DFT results

Calculations on tetragonal Sr₅InGa₄ (P4/mmm) with r²SCAN yield a resistivity–mean free path product along the worst axis of 103 ×10⁻¹⁶ Ω m².
When Cs (Im-3m) is measured, the cohesive energy is 18.7 kcal/mol (heat of sublimation) and the density is 1.9 g/cm³. With r²SCAN, we obtain for bcc Cs a ΔE_hull of 0.0 meV/atom, a cohesion energy of 0.68 eV/atom and a mass per unit volume of 1.79 g cm⁻³.
Calculations on monoclinic C₈H₄CaO₄ (P2₁/c) with HSE06 yield a calculated band gap energy Eg of the free-standing monolayer of 5.27 eV.
With HSE06 + spin-orbit coupling, we obtain for Y3In3HfSe8 (R-3m) a σa/τ (undoped, 300 K) of 1.2e-05 ×10¹⁸ per Ω m s, a σa/τ (undoped, 600 K) of 0.010 ×10¹⁸ per Ω m s, a σa/τ (undoped, 900 K) of 0.13 ×10¹⁸ per Ω m s, an intrinsic σ/τ along c at 300 K of 1.9e-05 ×10¹⁸ per Ω m s, an intrinsic σ/τ along c at 600 K of 0.017 ×10¹⁸ per Ω m s and an intrinsic σ/τ along c at 900 K of 0.20 ×10¹⁸ per Ω m s.
With CHGNet 0.3.0 (machine-learned potential), we obtain for K2Cd2STeSe (Cm) (-1.5% biaxial strain in the (001) plane) a mean atomic volume of 33.0 Å³/atom.
With r²SCAN, we obtain for rhombohedral Ba₃YRhO₆ (R-3c) a ΔE_hull of 0.0 meV/atom, a cohesion energy of 5.73 eV/atom and a mass per unit volume of 6.57 g cm⁻³.
Calculations on tetragonal Ti₂VAuC (P4/mmm) with r²SCAN yield a DOS at the Fermi level (SOC included) of 0.47 per eV per atom.
Calculations on monoclinic Ag₃CuIn₂ (Pm) with PET-OMat-S (machine-learned potential) yield a mean atomic volume of 18.5 Å³/atom.